Task: estimate the PBEsol result for SrZnF4 (space group I41/a, tetragonal).
Answer: lowest optical-branch frequency at the BZ center (negative for an imaginary mode) 65.87 cm⁻¹, average ε∞ 2.354, polarization-averaged long-wavelength refractive index 1.534 and ne − no -0.006
When SrZnF4 (I41/a) is measured, the refractive index is 1.455 (at 589 nm).

Q: What does PBEsol give for SrIn2I4 (space group C2/m, monoclinic) (pressurized to 1 GPa)?
A: The lowest optical-branch frequency at the BZ center (negative for an imaginary mode) is 28.13 cm⁻¹, the average ε∞ is 6.035 and the polarization-averaged long-wavelength refractive index is 2.457.